hexagonal TaGe in P-6m2, #187 was studied in DFT (PBEsol), where its volume of the unit cell (Z = 1) equals 33.01 Å³.